{"compound": "La₅Ga₃Ti₃O₁₈", "space_group": "C2/m, no. 12", "method": "HSE", "unit cell volume (116 atoms) [Å³]": 1399}
{"compound": "Cu2GeSeS2", "space_group": "Imm2", "method": "r²SCAN", "unit cell volume (12 atoms) [Å³]": 232.1}
{"compound": "PdAu4SnAs2", "space_group": "Immm", "method": "HSE", "unit cell volume [Å³]": 307.9, "number of atoms in the cell": 16}
{"compound": "CrF₆", "space_group": "R3̄, no. 148", "method": "vdW-DF3-opt2", "unit cell volume (hexagonal axes) [Å³]": 268.1, "number of formula units Z": 3, "volume per atom [Å³]": 12.77}